With r2SCAN+rVV10 with HSE06 band edges, we obtain for a missing S atom (v(S)) in Cd5S4Te (I-4m2) (defect at 4f (0, 0.5, 0.64), synthesis conditions under which it forms most readily) a charge-state +2 formation energy (EF at the VB maximum) of 0.26 eV, a charge-state +1 formation energy (EF at the VB maximum) of 1.28 eV, a charge-state 0 formation energy (EF at the VB maximum) of 1.29 eV, a charge-state -1 formation energy (EF at the VB maximum) of 2.94 eV and a charge-state -2 formation energy (EF at the VB maximum) of 4.63 eV.
With r2SCAN, we obtain for CrS6Ta3 (P6_322) a N(EF) with SOC of 0.18 per eV per atom and a cohesive energy with SOC of 5.62 eV per atom.
With r2SCAN+rVV10, we obtain for Sn3Sb8 (R-3m) a mean Bader basin volume V_Bader of Sn of 26.4 Å³ and a mean Bader basin volume V_Bader of Sb of 30.9 Å³.
With PET-OMAD-S (machine-learned potential), we obtain for Sc3SnTe2 (Immm) a lowest zone-centre optic mode frequency (negative when imaginary) of 60.74 cm^-1.
With r2SCAN+rVV10, we obtain for a film of Mo(110) on KCl(001) (remark: this method failed a lab check: a work of adhesion's change between two substrates) a work of separation of 0.450 J/m^2, a metal–substrate work of adhesion Wa (not exceeding 2σ_metal) of 0.452 J/m^2 and an equilibrium contact angle of 150 °.
Calculations on Co2FeLa (R-3m) with r2SCAN yield a ΔHf of 0.03 eV per atom.
Calculations on AcCe3La2N6 (C2/m) with r2SCAN yield a Ce 4f electron count per atom (filled states) of 1.0, a centre of gravity of the occupied Ce 4f states with respect to the Fermi energy of -1.06 eV, an Ac 6d electron count per atom (filled states) of 1.4, a centre of gravity of the occupied Ac 6d states with respect to the Fermi energy of -2.40 eV, an Ac 5f electron count per atom (filled states) of 0.3 and a centre of gravity of the occupied Ac 5f states with respect to the Fermi energy of -2.54 eV.
Calculations on Cd2GeSe4 (I-4) with r2SCAN+rVV10 shifted to the HSE06 gap yield a long-wavelength limit of the optical refractive index n∞ of 2.65, an electronic dielectric constant of 7.00, a n(589 nm) of 3.00, a Δn(λ → ∞) of 0.001, a refractive-index anisotropy at 589 nm of 0.055 and a direct absorption onset at α = 1 μm⁻¹ of 1.97 eV.